With r²SCAN, we obtain for orthorhombic cadmium diarsenide in Pna2_1, no. 33 a net magnetic moment μ of 0.00 μ_B/atom.

With r²SCAN+U+rVV10, we obtain for monoclinic In3Cr2Cl7 in C2/m, no. 12 a net magnetic moment μ of 0.67 μ_B/atom.

With r²SCAN, we obtain for tetragonal KFe2As2 in I4/mmm, no. 139 a net magnetic moment μ of 0.00 μ_B/atom.

With r²SCAN+rVV10, we obtain for orthorhombic Cs2(NO3)Cl in Pnma, no. 62 a net magnetic moment μ of 0.00 μ_B/atom.

With r²SCAN+U, we obtain for monoclinic Na2TiF5 in P2_1/c, no. 14 a net magnetic moment μ of 0.12 μ_B/atom.

With r²SCAN, we obtain for rhombohedral Fe4Be21B3 in R-3m, no. 166 (remark: the magnetic order is undecided) a net magnetic moment μ of 0.12 μ_B/atom.

Calculations on Cd2ZnTe3 in Imm2 with HSE06 yield a net magnetic moment μ of 0.00 μ_B/atom.

With r²SCAN+rVV10, we obtain for Ni3TeSe in P21/m a net magnetic moment μ of 0.00 μ_B/atom.

With r²SCAN, we obtain for Ca3In2P4 in C2/c a net magnetic moment μ of 0.00 μ_B/atom.

Calculations on monoclinic Tl2TcI4Cl2 in C2/m, no. 12 with r²SCAN+rVV10 yield a net magnetic moment μ of 0.00 μ_B/atom.

Calculations on hexagonal EuMg2Cu9 in P6_3/mmc, no. 194 with r²SCAN yield a net magnetic moment μ of 0.00 μ_B/atom.

With r²SCAN+rVV10, we obtain for triclinic RbHg2RuBr8 in P-1, no. 2 a net magnetic moment μ of 0.08 μ_B/atom.

With r²SCAN, we obtain for rhombohedral manganese in R3c, no. 161 a net magnetic moment μ of 0.00 μ_B/atom.

With HSE06, we obtain for ilmenite-type magnesium metastannate in R-3, no. 148 a net magnetic moment μ of 0.00 μ_B/atom.

Calculations on orthorhombic Rb3WF8 in Cmc2_1, no. 36 with r²SCAN+U yield a net magnetic moment μ of 0.08 μ_B/atom.

Calculations on a (010)-oriented monoclinic Co2Hf3Ge4 surface in C2/m, no. 12 (7.9 Å thin film) with HSEsol yield a net magnetic moment μ of 0.32 μ_B/atom.